Simulation summary

crystal; symmetry; functional; result
B2 AlNi; -; DFT (PBEsol); "volume of the conventional unit cell 23.47 Å³; number of atoms in the cell 2"
Ruddlesden-Popper Ti2Ca3O7; -; PET-OMAD-S (machine-learned potential); volume of the conventional unit cell (Z = 4) 563.8 Å³
Mn3BeO4; I-42m; hybrid DFT (HSE06); "volume of the conventional unit cell (Z = 2) 178.2 Å³; volume per atom 11.14 Å³"
Sn2S3Se; R-3m; DFT (PBE); "volume of the conventional unit cell (hexagonal axes) 927.9 Å³; number of formula units Z 6"
Ga6Pd7Mg4; Im-3m; DFT (r2SCAN); volume of the conventional unit cell (Z = 2) 548.1 Å³
YMoS3; P-31m; DFT (r2SCAN); "volume of the conventional unit cell 256.8 Å³; number of atoms in the cell 10"
NaNi2O3; P-3m1; DFT (r2SCAN); volume of the conventional unit cell (6 atoms) 57.06 Å³
NbAlO4; Cmmm; hybrid DFT (HSE06); "volume of the conventional unit cell 123.0 Å³; number of atoms in the cell 12"
Cu3In2YO6; C2/m; SevenNet-0+D3(BJ) (machine-learned potential); "volume of the conventional unit cell 345.3 Å³; number of atoms in the cell 24; volume per atom 14.39 Å³"
Ir2ZrSc; Fm-3m; AM05; volume of the conventional unit cell (16 atoms) 270.0 Å³
InZn; I41/amd; SOGGA; "volume of the conventional unit cell 155.5 Å³; number of atoms in the cell 8"
hcp Mg; P6_3/mmc; SevenNet-l3i5 (machine-learned potential); "volume of the conventional unit cell (2 atoms) 45.83 Å³; volume per atom 22.91 Å³"
AlIn3P2As2; Cmm2; DFT-LDA; "volume of the conventional unit cell 396.8 Å³; number of formula units Z 2; volume per atom 24.80 Å³"
C6Cl4S4; P2_1/c; rVV10; "volume of the conventional unit cell (28 atoms) 546.2 Å³; volume per atom 19.51 Å³"
β-YF3; -; HSE06+D3; "volume of the conventional unit cell 189.0 Å³; number of atoms in the cell 16"
PbRu2La2Si; P4mm; PET-OMat-S (machine-learned potential); "volume of the conventional unit cell 145.1 Å³; number of formula units Z 1"
tetragonal rutile SnO2; -; DFT (r2SCAN); volume of the conventional unit cell (Z = 2) 72.87 Å³
CuB6S3; R-3; DFT (r2SCAN); "volume of the conventional unit cell (hexagonal axes) 721.8 Å³; number of atoms in the cell 60"
SnRhDy; P-62m; DFT (r2SCAN); volume of the conventional unit cell (9 atoms) 186.9 Å³
GaCd2AgSe4; I-42m; PET-OMAD-S (machine-learned potential); "volume of the conventional unit cell 419.0 Å³; number of formula units Z 2"
SbBr3; R3c; r2SCAN+D3; "volume of the conventional unit cell (hexagonal axes) 865.0 Å³; number of formula units Z 6"
AlZr4; I4/m; MACE-MPA-0 (machine-learned potential); "volume of the conventional unit cell 213.2 Å³; number of atoms in the cell 10"
SnScBr5; Immm; DFT (r2SCAN); volume of the conventional unit cell (Z = 2) 504.0 Å³
Pb3GaMn4; R3; SevenNet-l3i5 (machine-learned potential); "volume of the conventional unit cell (hexagonal axes) 491.5 Å³; number of formula units Z 3; volume per atom 20.48 Å³"